HSE06 gives a Mg-on-In substitution in InSbO4 (P2_1/c, monoclinic) (remark: further charges may be stable) an acceptor ionization energy (0/-) of 0.69 eV and a charge-state transition level (0/-) under the CBM of 2.05 eV.
r2SCAN with HSE06 band edges gives a N-on-O substitution in devitrite (Ca3Na2Si6O16) (Wyckoff site 2i, x = 0.28, y = 0.02, z = 0.54) an acceptor ionization energy (0/-) of 2.43 eV and a charge-state transition level (0/-) under the CBM of 3.66 eV.
HSE06 gives an Y-on-Al substitution complexed with an O self-interstitial in alpha-Al2O3 (R-3c, rhombohedral) a charge-state transition level (2+/+) referenced to the VBM of 0.24 eV, a charge-state transition level (2+/+) under the CBM of 7.87 eV, a charge-state transition level (+/0) referenced to the VBM of 1.18 eV and a donor ionization energy (+/0) of 6.92 eV.
HSE06 gives a F-on-O substitution in V2CaO6 (C2/m, monoclinic) (Wyckoff site 4i, x = 0.09, y = 0, z = 0.73) a charge-state transition level (+/0) referenced to the VBM of 2.25 eV and a donor ionization energy (+/0) of 2.25 eV.
r2SCAN with HSE06 band edges gives N on S's site in BiCu3S3 (P212121) (site 4a at 0.1 0.83 0.06) an acceptor ionization energy (0/-) of 0.76 eV and a charge-state transition level (0/-) under the CBM of 0.95 eV.
HSE06 predicts that Si on B's site in Ba2Ho(BO3)2Cl (P21/m) (site 2e at 0.62 0.25 0.27) (remark: further charges may be stable; 4f levels left out) has a charge-state transition level (+/-) referenced to the VBM of 4.33 eV and a charge-state transition level (+/-) under the CBM of 1.49 eV.
r2SCAN predicts that a Hf-on-Ge substitution in amorphous Ge33.33O66.67 (averaged over sites) (remark: the same calculation in HSE06 failed its lab check; a learned potential made the glass; only 2 of 6 sites gave a value) has an acceptor ionization energy (0/-) of 4.24 eV.
PBE0 gives a F-on-O substitution complexed with a missing Hf atom in zircon-type HfSiO4 (remark: the host may rearrange around F_O–v_Hf(+1)) a charge-state transition level (+/-) referenced to the VBM of 1.80 eV.
HSE06 predicts that Cu on the Nb site in NbCu2AgSe4 (P-42m, tetragonal) has an acceptor ionization energy (0/-) of 0.52 eV, a charge-state transition level (0/-) under the CBM of 1.50 eV, a charge-state transition level (-/2-) referenced to the VBM of 1.55 eV and a charge-state transition level (-/2-) under the CBM of 0.47 eV.
r2SCAN with HSE06 band edges gives a C-on-O substitution in CdCsP3O9 (Pnma, orthorhombic) (4c position, (x, y, z) = (0.29, 0.25, 0.32)) a charge-state transition level (2+/0) referenced to the VBM of 2.31 eV, a charge-state transition level (2+/0) under the CBM of 4.11 eV, an acceptor ionization energy (0/-) of 2.88 eV, a charge-state transition level (0/-) under the CBM of 3.54 eV, a charge-state transition level (-/2-) referenced to the VBM of 5.47 eV and a charge-state transition level (-/2-) under the CBM of 0.95 eV.
r2SCAN+rVV10 with HSE06 band edges gives a F-on-Te substitution in InTe (R-3m, rhombohedral) a charge-state transition level (+/-) referenced to the VBM of 0.28 eV and a charge-state transition level (+/-) under the CBM of 0.68 eV.
HSE06 gives an interstitial H atom in sulvanite-type TaCu3Te4 a charge-state transition level (+/0) referenced to the VBM of 0.55 eV, a donor ionization energy (+/0) of 1.17 eV, an acceptor ionization energy (0/-) of 0.77 eV and a charge-state transition level (0/-) under the CBM of 0.95 eV.
HSE06 gives a missing Ge atom in beta-NaFeO2-type CdGeN2 (remark: further charges may be stable) a charge-state transition level (2+/0) referenced to the VBM of 1.62 eV and a charge-state transition level (2+/0) under the CBM of 0.65 eV.
r2SCAN with HSE06 band edges gives N on the Ga site in Al3GaN4 (Cm, monoclinic) a charge-state transition level (-/2-) referenced to the VBM of 3.59 eV, a charge-state transition level (-/2-) under the CBM of 1.30 eV, a charge-state transition level (2-/3-) referenced to the VBM of 4.00 eV and a charge-state transition level (2-/3-) under the CBM of 0.89 eV.
r2SCAN with HSE06 band edges gives a C-on-O substitution in Mg3TeO6 (R-3, rhombohedral) (at (0.03, 0.2, 0.4), Wyckoff 18f) (remark: further charges may be stable) a charge-state transition level (4+/3+) referenced to the VBM of 1.59 eV, a charge-state transition level (4+/3+) under the CBM of 3.51 eV, a charge-state transition level (3+/2+) referenced to the VBM of 1.72 eV, a charge-state transition level (3+/2+) under the CBM of 3.38 eV, a charge-state transition level (2+/+) referenced to the VBM of 2.51 eV and a charge-state transition level (2+/+) under the CBM of 2.59 eV.
HSE06 gives a missing N atom in C7H6Cl2N4 (P2_1/c, monoclinic) (reduced coordinates (0.23, 0.74, 0.64), position 4e) a charge-state transition level (+/0) referenced to the VBM of 0.32 eV, a donor ionization energy (+/0) of 3.33 eV, an acceptor ionization energy (0/-) of 3.29 eV and a charge-state transition level (0/-) under the CBM of 0.36 eV.
HSE06 gives a Ge self-interstitial in Li4GeO4 (Cmcm, orthorhombic) a charge-state transition level (2+/0) referenced to the VBM of 3.79 eV and a charge-state transition level (2+/0) under the CBM of 2.41 eV.
HSE06 predicts that a F-on-Te substitution in AlHg2AgTe4 (I-42m, tetragonal) (remark: further charges may be stable) has a charge-state transition level (+/-) referenced to the VBM of 0.92 eV and a charge-state transition level (+/-) under the CBM of 0.05 eV.
r2SCAN with HSE06 band edges predicts that Ga on the Sr site in paracelsian-type Ga2SrSi2O8 has a charge-state transition level (+/0) referenced to the VBM of 2.71 eV, a donor ionization energy (+/0) of 3.25 eV, an acceptor ionization energy (0/-) of 3.28 eV and a charge-state transition level (0/-) under the CBM of 2.69 eV.
HSE06 gives an As-on-N substitution complexed with a C-on-Ga substitution in GaN (remark: As_N–C_Ga(+1) can rearrange into a lower defect; As_N–C_Ga can rearrange into a lower defect) a charge-state transition level (3+/+) referenced to the VBM of 0.33 eV and a charge-state transition level (3+/+) under the CBM of 2.87 eV.
PBE0 gives a C-on-Si substitution complexed with a N-on-O substitution in α-quartz SiO2 (remark: C_Si–N_O(+2) has rearranged away from the named sites; the host may rearrange around C_Si–N_O(+1)) a charge-state transition level (2+/+) referenced to the VBM of 1.26 eV.
HSE06 gives a N-on-O substitution in tetragonal zircon VBiO4 (I4_1/amd, tetragonal) a charge-state transition level (+/0) referenced to the VBM of 0.74 eV, a donor ionization energy (+/0) of 3.00 eV, an acceptor ionization energy (0/-) of 1.21 eV and a charge-state transition level (0/-) under the CBM of 2.53 eV.
DD-RSH-CAM predicts that a Si-on-Al substitution in CaFe2O4-type Al2MgO4 (4c position, (x, y, z) = (0.09, 0.25, 0.9)) has a charge-state transition level (+/-) referenced to the VBM of 7.62 eV and a charge-state transition level (+/-) under the CBM of 1.45 eV.
r2SCAN with HSE06 band edges gives an interstitial H atom in InS (Pnnm, orthorhombic) a charge-state transition level (+/-) referenced to the VBM of 1.71 eV and a charge-state transition level (+/-) under the CBM of 0.49 eV.